Calculated properties

calcium hafnium tin oxide (Ca8HfSn15O40) (space group Cm) by hybrid DFT (HSE06) => cell volume V 1818 Å³, number of formula units Z 2